DFT-r2SCAN predicts that hexagonal Nb14IrAl6C7 (space group #176) has a unit-cell volume (Z = 2) of 816.5 Å³.

DFT-r2SCAN gives tetragonal Na4ZnNiO3 (space group #123) a volume of the unit cell (Z = 1) of 135.3 Å³.

DFT-r2SCAN predicts that monoclinic Li3Ti5O8 (space group #5) has a cell volume V of 283.8 Å³ and a number of formula units Z of 2.

DFT-PBE gives monoclinic YIn2GaN4 (space group #8) a cell volume of 248.5 Å³, a number of formula units Z of 2 and a volume per atom of 15.53 Å³.

DFT (LDA) gives orthorhombic HfTiGe (space group #46) a volume of the unit cell of 202.7 Å³ and a number of formula units Z of 4.

PBE+D3(BJ) gives AlTaCl8 (space group P2) a volume of the unit cell (Z = 1) of 276.5 Å³.

DFT (LDA) gives hexagonal GaAs (space group #194) a volume of the unit cell of 74.04 Å³, a number of atoms in the cell of 4 and a volume per atom of 18.51 Å³.

DFT-r2SCAN predicts that InAlO3 (space group Imma) has a volume of the unit cell (20 atoms) of 199.0 Å³.

DFT-PBEsol predicts that tetragonal Mo2Ni4Al3Ga3 (space group #139) has a unit cell volume of 306.7 Å³, a number of formula units Z of 2 and a volume per atom of 12.78 Å³.

DFT-PBE predicts that eulytine-type Bi4Ge3O12 has a cell volume (Z = 4) of 1226 Å³.

DFT-r2SCAN predicts that tetragonal Be2SeS (space group #115) has a unit cell volume of 63.32 Å³, a number of formula units Z of 1 and a volume per atom of 15.83 Å³.

DFT-r2SCAN predicts that NbRh2Al (space group P4/mmm) has a unit cell volume of 57.74 Å³ and a number of atoms in the cell of 4.

DFT-PBE predicts that CoP2 (space group P21/c) has a unit cell volume (12 atoms) of 157.1 Å³.

DFT-r2SCAN predicts that cubic InGeSb (space group #198) has a cell volume V (Z = 4) of 325.6 Å³.

DFT-PBEsol predicts that Er-211 (BaEr2CuO5) has a cell volume V (36 atoms) of 470.5 Å³.

r2SCAN+SOC gives tetragonal TaAl2 (space group #129) a cell volume of 104.9 Å³ and a number of atoms in the cell of 6.